{"formula": "BiSbSe2Te", "sg": "P2/m, No. 10", "xc": "PET-MAD-S 1.6+D3(BJ) (machine-learned potential)", "unit cell volume (Z = 2) [Å³]": 297.0, "volume per atom [Å³]": 29.70}
{"formula": "ordered Mg0.4Zn0.6O", "sg": "I-4m2, No. 119", "xc": "SevenNet-0 (machine-learned potential)", "unit cell volume (20 atoms) [Å³]": 247.4, "volume per atom [Å³]": 12.37}